When Nd5O4(TeO3)2Cl3 in C2/m is calculated with r2SCAN+rVV10, the formation energy is -2.90 eV per atom.
When MgCu3Ga3 in R-3 is calculated with r2SCAN meta-GGA, the formation energy is -0.13 eV per atom.
We ran SCAN+rVV10 on Sr2RuTlO6 in Fm-3m (remark: not the ground state) and found that its formation energy is -1.94 eV per atom.
When Nb5B2S2 in Cmce is calculated with r2SCAN meta-GGA, the formation energy is -0.81 eV per atom.
When CaZnOS in P63mc is calculated with r2SCAN+D4, the formation energy is -2.11 eV per atom.
We ran r2SCAN meta-GGA on TaGa2Ge2 in Cmcm and found that its formation energy is -0.09 eV per atom.
We ran HSE06 hybrid DFT on RhNi3Cu3Al in R3m and found that its formation energy is -0.04 eV per atom.
We ran r2SCAN meta-GGA on L12 CrPt3 in Pm-3m and found that its formation energy is -0.34 eV per atom.
We ran r2SCAN meta-GGA on Li3MgS8 in R-3 and found that its formation energy is -0.68 eV per atom.
We ran r2SCAN meta-GGA on SrRuRhP2 in I-4m2 and found that its formation energy is -1.09 eV per atom.
We ran r2SCAN meta-GGA on Li3YN2 in Ia-3 and found that its formation energy is -0.94 eV per atom.
We ran r2SCAN meta-GGA on La6Ag2O in P21/c and found that its formation energy is -0.76 eV per atom.
When half-Heusler TiCoAs is calculated with r2SCAN meta-GGA, the formation energy is -0.86 eV per atom.
We ran r2SCAN+rVV10 on ZrH2Cl6 in C2/c and found that its formation energy is -1.47 eV per atom.
When TaW3N4 in Cmm2 is calculated with DFT (PBEsol), the formation energy is -0.55 eV per atom.
We ran r2SCAN meta-GGA on Na2NpTeO7 in Ama2 and found that its formation energy is -2.15 eV per atom.
When NaAgCu2F8 in I-4 is calculated with r2SCAN+U, the formation energy is -1.76 eV per atom.
When Nd4Si2O7Se3 in I41/amd is calculated with r2SCAN meta-GGA, the formation energy is -3.09 eV per atom.
When ZnSiAsP in I212121 is calculated with r2SCAN meta-GGA, the formation energy is -0.33 eV per atom.
When rock-salt BaTe in Fm-3m is calculated with LAK, the formation energy is -2.00 eV per atom. Experimentally, it has a formation enthalpy of -1.4 eV/atom (298 K).
When PoSe2 in C2/m is calculated with HSE06+D3, the formation energy is -0.06 eV per atom.
When BaCr5S8 in C2/m is calculated with r2SCAN meta-GGA, the formation energy is -1.23 eV per atom.
We ran DFT (PBEsol) on TiVNi6 in Cmmm and found that its formation energy is -0.36 eV per atom.
When Cd15Be8RuO24 in P1 is calculated with r2SCANh, the formation energy is -1.69 eV per atom.